Computed values

r2SCAN+rVV10 with HSE06 band edges run on C2/m Gd3BiO3(100) grown on F-43m GaAs(100), coincidence cell 2 (remark: 4f levels left out) finished: valence offset (film less substrate) = 1.16 eV, conduction offset (film less substrate) = 0.471 eV
r2SCAN+rVV10 with HSE06 band edges run on P4/nmm LaOBr(001) grown on R3m KNO3(11-20) finished: valence offset (film less substrate) = 1.02 eV, conduction offset (film less substrate) = 0.99 eV
r2SCAN+rVV10 with HSE06 band edges run on P63/mmc MoS2(0001) grown on Pa-3 PtP2(110) finished: valence offset (film less substrate) = -0.12 eV, conduction offset (film less substrate) = -0.43 eV
r2SCAN+rVV10 with HSE06 band edges run on Fm-3m Mg2Si(110) grown on Fd-3m Si(110), coincidence cell 3 finished: valence offset (film less substrate) = 0.169 eV, conduction offset (film less substrate) = -0.410 eV; vs experimental value: Mg2Si on Si: Schottky barrier for electrons 0.52 eV (n-type, annealed contact)